formula, symmetry, theory, volume of the unit cell [Å³], number of atoms in the cell
ordered AlP0.8As0.2, Imm2, r2SCAN, 418.7, 20